DFT results

MgBeZnTe3 (magnesium beryllium zinc telluride) (No. 156), neutral beryllium-on-zinc antisite, 24-atom cell by PBE0-1/3 -> computed widest band gap in the vicinity of the Fermi level 3.999 eV, computed ε(lowest unoccupied) − ε(highest occupied) 3.999 eV
Ga4AlP3Sb2 (No. 8), indium substitutional on gallium (site 2 of 4), 1 in 12 by HSE -> computed widest band gap in the vicinity of the Fermi level 1.105 eV, computed ε(lowest unoccupied) − ε(highest occupied) 1.105 eV
AuCoS2 (gold cobalt sulfide) (No. 13), silver substitutional on gold, 1 in 8 by r²SCAN -> computed widest band gap in the vicinity of the Fermi level 0.281 eV, computed ε(lowest unoccupied) − ε(highest occupied) 0.281 eV
RaSr3S4 (radium strontium sulfide) (No. 65), neutral strontium vacancy (site 1 of 2), 32-atom cell by r2SCAN+D4 -> computed widest band gap in the vicinity of the Fermi level 2.611 eV, computed ε(lowest unoccupied) − ε(highest occupied) 0.000 eV
Chevrel-phase Mo3Se4 by GGA-PBEsol -> computed widest band gap in the vicinity of the Fermi level 0.594 eV, computed ε(lowest unoccupied) − ε(highest occupied) 0.000 eV; vs experiment: band gap 0 eV (Chevrel phase, a metal, no gap)
Sc2ZnO4 (scandium zinc oxide) (No. 160), fluorine substitutional on oxygen (site 2 of 4), 1 in 16 by r²SCAN -> computed widest band gap in the vicinity of the Fermi level 3.853 eV, computed ε(lowest unoccupied) − ε(highest occupied) 0.000 eV
CaGeP2O8 (C2/c), Bi substituting for Ge, 1 in 4 by DD-r2SCANH -> computed widest band gap in the vicinity of the Fermi level 3.734 eV, computed ε(lowest unoccupied) − ε(highest occupied) 2.895 eV, total magnetic moment per cell 1 μB, largest atomic spin magnetic moment 0.201 μB
Ag2SnSe3 (silver tin selenide) (No. 8), lead substitutional on tin, 1 in 6 by HISS -> computed widest band gap in the vicinity of the Fermi level 1.002 eV, computed ε(lowest unoccupied) − ε(highest occupied) 1.002 eV; vs experiment: undoped Ag2SnSe3 (phase not stated): band gap 0.81 eV (293 K, photoelectric measurements)
Ag3NO3Se (No. 161), gold substitutional on silver, 1 in 12 by HSE -> computed widest band gap in the vicinity of the Fermi level 2.014 eV, computed ε(lowest unoccupied) − ε(highest occupied) 2.014 eV
Cd4S3Se (No. 115) by HSE -> computed widest band gap in the vicinity of the Fermi level 1.901 eV, computed ε(lowest unoccupied) − ε(highest occupied) 1.901 eV
ScZn3AlO6 (scandium zinc aluminum oxide) (No. 160), indium substitutional on zinc (site 2 of 3), 1 in 12 by TM -> computed widest band gap in the vicinity of the Fermi level 1.609 eV, computed ε(lowest unoccupied) − ε(highest occupied) 0.000 eV
ReOF2, bismuth substitutional on rhenium in a sheet, 1 in 8 by HSEsol (remark: doubtful) -> computed widest band gap in the vicinity of the Fermi level 0.799 eV